We ran r²SCAN on ScMg3Rh3 (Cmmm) and found that its real dielectric function ε_1(633 nm) is -1.2 and its imaginary permittivity ε″ at 633 nm is 17.
When C₅Ti₆ (C2/m) is calculated with r²SCAN, the modulus of rigidity is 173 GPa, the elastic modulus (E) is 408 GPa, the Poisson coefficient is 0.18, the ρ is 4.72 g/cc, the K is 215 GPa and the elastic anisotropy (universal index) is 0.02.
We ran r2SCAN+rVV10 on Rb2AgAlSb2 (Ibam) and found that its energy above hull (E_hull) is 5 meV/atom, its energy of cohesion is 2.80 eV per atom, its ρ is 4.85 g/cc and its ΔE_f with SOC is -0.441 eV per atom.
When a (100) slab of Ag₂AuIn₂Pd₂ (C2/m) (d_slab = 9.1 Å) is calculated with HSE06, the DOS within ~0.2 eV of E_F is 0.331 states/eV per atom.